Within DFT-HSE06, monoclinic Pb2Mg2SeSTe2 (Pm) is found to have a mass density of 6.356 g/cm3, a mean nearest-neighbor separation of 2.829 Å, an a-axis lattice constant of 7.283 Å, a lattice parameter b of 4.194 Å, a unit cell dimension c of 7.482 Å and a lattice parameter β (conventional cell) of 108.6 °.